Calculations on C$_{32}$H$_{30}$Ag$_{2}$N$_{4}$O$_{8}$ [P$\bar{1}$, No. 2] with r2SCAN+SOC yield a valence spin splitting of 0.00 meV, a valence spin splitting coefficient α of 0.00 eV Å, a conduction spin splitting of 0.00 meV and a conduction spin splitting coefficient α of 0.00 eV Å.
Calculations on AsF$_{6}$ISe$_{6}$ [P2/c, No. 13] with r2SCAN+SOC yield a valence spin splitting of 0.00 meV, a valence spin splitting coefficient α of 0.00 eV Å, a conduction spin splitting of 0.00 meV and a conduction spin splitting coefficient α of 0.00 eV Å.
Calculations on CsMoO$_{6}$V [P3, No. 143] with r2SCAN+SOC yield a valence spin splitting of 0.00 meV and a conduction spin splitting of 0.00 meV.
With r2SCAN+SOC, we obtain for Ba$_{2}$F$_{9}$FrZn$_{2}$ [R3m, No. 160] a valence spin splitting of 2 meV and a conduction spin splitting of 0.00 meV.
Calculations on Cl$_{6}$Fr$_{2}$Se [Fm$\bar{3}$m, No. 225] with r2SCAN+SOC yield a valence spin splitting of 0.00 meV, a valence spin splitting coefficient α of 0.00 eV Å, a conduction spin splitting of 0.00 meV and a conduction spin splitting coefficient α of 0.00 eV Å.
Calculations on BiLiNa$_{4}$O$_{5}$ [C2/m, No. 12] with r2SCAN+SOC yield a valence spin splitting of 0.00 meV, a valence spin splitting coefficient α of 0.00 eV Å, a conduction spin splitting of 0.00 meV and a conduction spin splitting coefficient α of 0.00 eV Å.
With r2SCAN+SOC, we obtain for ordered Mg$_{0.5}$Cd$_{0.5}$S [P$\bar{4}$m2, No. 115] a valence spin splitting of 0.00 meV and a conduction spin splitting of 0.00 meV.
With r2SCAN+SOC, we obtain for CuF$_{6}$HSr [P$\bar{1}$, No. 2] a valence spin splitting of 0.00 meV, a valence spin splitting coefficient α of 0.00 eV Å, a conduction spin splitting of 0.00 meV and a conduction spin splitting coefficient α of 0.00 eV Å.